Computed values

formula	space group	system	method	cleaving energy [J/m2]
HfTiS4	C2/m	sheet, 1 layer	PET-MAD-S 1.6+D3(BJ) (machine-learned potential)	0.4
InGa3Se3S	Pm	sheet, 1 layer	r2SCAN+D3(BJ)	0.3
CrI3	R-3	sheet, 1 layer	r2SCAN+rVV10	0.2
Ni3GaTe2	P63/mmc	sheet, 1 layer	r2SCAN+D3(BJ)	0.5
CoSeBr	No. 59	freestanding sheet, number of layers: 1	r2SCAN+rVV10	0.3
Ti2Mo3S10	Cm	sheet, 1 layer	r2SCAN+D3(BJ)	0.5
γ-InSe	R3m	sheet, 1 layer	MACE-MPA-0+D3(BJ) (machine-learned potential)	0.3
ordered WSe₁.₅Te₀.₅	No. 6	freestanding sheet, number of layers: 1	r2SCAN+D3(BJ)	0.4